First-principles data

HSE06 predicts that Cl_O in matlockite-type neodymium oxychloride (remark: further charges may be stable; 4f levels left out) has a (+/0) charge transition level above the VBM of 5.76 eV and a (+/0) charge transition level below the CBM of 0.31 eV.